DFT results

With DFT (r2SCAN), we obtain for the 99Ru Mössbauer spectrum of Y4RuSe3 (Cmmm) a Ru Mössbauer shift δ (w.r.t. Ru metal) of 0.40 mm/s, an eQV_zz(Ru) of 1.64 mm/s, a Vzz(Ru) of 21.2 ×10²¹ V/m² and a ruthenium electric field gradient (EFG) asymmetry parameter of 0.49.